First-principles data

Formula & Space group & Theory & Density of electronic states at εF [per eV per atom] \\
\hline
BiNbSe2 & R-3m & r2SCAN & 0.54 \\
AlBa5I5 & C2/m & r2SCAN+rVV10 & 0.27 \\